{"compound": "TiCuGe", "space_group": "Pnma", "method": "r²SCAN", "heat capacity at constant volume (50 K) [J/(mol K)]": 15.0, "heat capacity at constant volume (100 K) [J/(mol K)]": 41.7, "heat capacity at constant volume (200 K) [J/(mol K)]": 63.3, "heat capacity at constant volume (298 K) [J/(mol K)]": 69.3, "heat capacity at constant volume (600 K) [J/(mol K)]": 73.5, "heat capacity at constant volume (1000 K) [J/(mol K)]": 74.4}
{"compound": "Ba2SrRhO6", "space_group": "C2/m", "method": "r²SCAN", "heat capacity at constant volume (50 K) [J/(mol K)]": 60, "heat capacity at constant volume (100 K) [J/(mol K)]": 115, "heat capacity at constant volume (200 K) [J/(mol K)]": 178, "heat capacity at constant volume (298 K) [J/(mol K)]": 208, "heat capacity at constant volume (600 K) [J/(mol K)]": 237, "heat capacity at constant volume (1000 K) [J/(mol K)]": 245}
{"compound": "sodium aluminum hydroxycarbonate (NaAl(CO3)(OH)2)", "space_group": "Imma", "method": "r²SCAN", "heat capacity at constant volume (50 K) [J/(mol K)]": 17, "heat capacity at constant volume (100 K) [J/(mol K)]": 52, "heat capacity at constant volume (200 K) [J/(mol K)]": 103, "heat capacity at constant volume (298 K) [J/(mol K)]": 138, "heat capacity at constant volume (600 K) [J/(mol K)]": 193, "heat capacity at constant volume (1000 K) [J/(mol K)]": 218, "experiment": "heat capacity = 142.59 J/(mol K) (dawsonite, 298.15 K)"}
{"compound": "Ba4SbAsO", "space_group": "I4mm", "method": "r²SCAN+rVV10", "heat capacity at constant volume (50 K) [J/(mol K)]": 97.3, "heat capacity at constant volume (100 K) [J/(mol K)]": 139.3, "heat capacity at constant volume (200 K) [J/(mol K)]": 162.4, "heat capacity at constant volume (298 K) [J/(mol K)]": 168.7, "heat capacity at constant volume (600 K) [J/(mol K)]": 172.9, "heat capacity at constant volume (1000 K) [J/(mol K)]": 174.3}
{"compound": "Ba2Co(OH)6", "space_group": "P21/c", "method": "r²SCAN+U", "heat capacity at constant volume (50 K) [J/(mol K)]": 51, "heat capacity at constant volume (100 K) [J/(mol K)]": 118, "heat capacity at constant volume (200 K) [J/(mol K)]": 198, "heat capacity at constant volume (298 K) [J/(mol K)]": 242, "heat capacity at constant volume (600 K) [J/(mol K)]": 297, "heat capacity at constant volume (1000 K) [J/(mol K)]": 321}
{"compound": "CaGeWO6", "space_group": "P-31c", "method": "r²SCAN", "heat capacity at constant volume (50 K) [J/(mol K)]": 25.2, "heat capacity at constant volume (100 K) [J/(mol K)]": 64.8, "heat capacity at constant volume (200 K) [J/(mol K)]": 126.9, "heat capacity at constant volume (298 K) [J/(mol K)]": 164.7, "heat capacity at constant volume (600 K) [J/(mol K)]": 205.2, "heat capacity at constant volume (1000 K) [J/(mol K)]": 216.9}
{"compound": "scheelite-type zirconium(IV) silicate (ZrSiO4)", "method": "r²SCAN", "heat capacity at constant volume (50 K) [J/(mol K)]": 5.4, "heat capacity at constant volume (100 K) [J/(mol K)]": 27.6, "heat capacity at constant volume (200 K) [J/(mol K)]": 70.8, "heat capacity at constant volume (298 K) [J/(mol K)]": 97.8, "heat capacity at constant volume (600 K) [J/(mol K)]": 131.4, "heat capacity at constant volume (1000 K) [J/(mol K)]": 142.8, "experiment": "ZrSiO4 (zircon, I41/amd): heat capacity = 101 J/(mol K) (294 to 324 K, mean over range)"}
{"compound": "Sr2MnSi2O7 melilite", "method": "r²SCAN+U", "heat capacity at constant volume (50 K) [J/(mol K)]": 46, "heat capacity at constant volume (100 K) [J/(mol K)]": 104, "heat capacity at constant volume (200 K) [J/(mol K)]": 174, "heat capacity at constant volume (298 K) [J/(mol K)]": 214, "heat capacity at constant volume (600 K) [J/(mol K)]": 268, "heat capacity at constant volume (1000 K) [J/(mol K)]": 287}
{"compound": "BEL (La2Be2O5)", "space_group": "C2/c", "method": "r²SCAN", "heat capacity at constant volume (50 K) [J/(mol K)]": 27.0, "heat capacity at constant volume (100 K) [J/(mol K)]": 64.8, "heat capacity at constant volume (200 K) [J/(mol K)]": 123.3, "heat capacity at constant volume (298 K) [J/(mol K)]": 160.2, "heat capacity at constant volume (600 K) [J/(mol K)]": 203.4, "heat capacity at constant volume (1000 K) [J/(mol K)]": 216.0}
{"compound": "La3B2N4", "space_group": "Immm", "method": "r²SCAN", "heat capacity at constant volume (50 K) [J/(mol K)]": 30.6, "heat capacity at constant volume (100 K) [J/(mol K)]": 76.5, "heat capacity at constant volume (200 K) [J/(mol K)]": 131.4, "heat capacity at constant volume (298 K) [J/(mol K)]": 162.9, "heat capacity at constant volume (600 K) [J/(mol K)]": 201.6, "heat capacity at constant volume (1000 K) [J/(mol K)]": 215.1}
{"compound": "Cs3AlO3", "space_group": "P21/c", "method": "r²SCAN", "heat capacity at constant volume (50 K) [J/(mol K)]": 67.2, "heat capacity at constant volume (100 K) [J/(mol K)]": 98.7, "heat capacity at constant volume (200 K) [J/(mol K)]": 130.9, "heat capacity at constant volume (298 K) [J/(mol K)]": 147.7, "heat capacity at constant volume (600 K) [J/(mol K)]": 165.9, "heat capacity at constant volume (1000 K) [J/(mol K)]": 171.5}
{"compound": "Cu2ZnTiS4", "space_group": "I-42m", "method": "r²SCAN", "heat capacity at constant volume (50 K) [J/(mol K)]": 53.6, "heat capacity at constant volume (100 K) [J/(mol K)]": 105.6, "heat capacity at constant volume (200 K) [J/(mol K)]": 160.0, "heat capacity at constant volume (298 K) [J/(mol K)]": 179.2, "heat capacity at constant volume (600 K) [J/(mol K)]": 194.4, "heat capacity at constant volume (1000 K) [J/(mol K)]": 197.6}
{"compound": "Cd3Al2Si3O12 garnet", "method": "r²SCAN", "heat capacity at constant volume (50 K) [J/(mol K)]": 40, "heat capacity at constant volume (100 K) [J/(mol K)]": 116, "heat capacity at constant volume (200 K) [J/(mol K)]": 252, "heat capacity at constant volume (298 K) [J/(mol K)]": 338, "heat capacity at constant volume (600 K) [J/(mol K)]": 444, "heat capacity at constant volume (1000 K) [J/(mol K)]": 476}
{"compound": "BaCu2SiSeS3", "space_group": "P1", "method": "r²SCAN", "heat capacity at constant volume (50 K) [J/(mol K)]": 68.0, "heat capacity at constant volume (100 K) [J/(mol K)]": 117.6, "heat capacity at constant volume (200 K) [J/(mol K)]": 163.2, "heat capacity at constant volume (298 K) [J/(mol K)]": 180.0, "heat capacity at constant volume (600 K) [J/(mol K)]": 194.4, "heat capacity at constant volume (1000 K) [J/(mol K)]": 197.6}
{"compound": "NiGa2Se4", "space_group": "P-3m1", "method": "r²SCAN+rVV10", "heat capacity at constant volume (50 K) [J/(mol K)]": 52.5, "heat capacity at constant volume (100 K) [J/(mol K)]": 112.0, "heat capacity at constant volume (200 K) [J/(mol K)]": 153.3, "heat capacity at constant volume (298 K) [J/(mol K)]": 164.5, "heat capacity at constant volume (600 K) [J/(mol K)]": 172.2, "heat capacity at constant volume (1000 K) [J/(mol K)]": 173.6}
{"compound": "wurtzite GaSb", "space_group": "P63mc", "method": "r²SCAN+rVV10", "heat capacity at constant volume (50 K) [J/(mol K)]": 18.2, "heat capacity at constant volume (100 K) [J/(mol K)]": 33.8, "heat capacity at constant volume (200 K) [J/(mol K)]": 44.6, "heat capacity at constant volume (298 K) [J/(mol K)]": 47.4, "heat capacity at constant volume (600 K) [J/(mol K)]": 49.2, "heat capacity at constant volume (1000 K) [J/(mol K)]": 49.6, "experiment": "GaSb (F-43m): heat capacity = 11.6 cal/(mol K) (298 K, calorimetry)"}